Compound  Space group  Method  Remark  Energy of mixing from BiAs3S6 and BiP3S6 in the P21/m structure [meV/atom]
BiAs2PS6  Pm  MS1  doubtful: it includes the strain energy of another functional's geometry  -4.143